alpha-VIr (Cmmm) by HSE06+D3 => μ$_{spin}$(V) 0.00 μB